Calculated properties

r2SCAN+rVV10 run on La4RhBr5 (C2/m, monoclinic) finished: formation energy relative to the convex hull = 9 meV per atom, crystal binding energy relative to isolated atoms = 4.78 eV atom⁻¹, DOS at EF = 0.13 per eV per atom, band value of the electronic specific heat coefficient = 3.0 mJ/(mol K²), mass density = 5.68 g/cm^3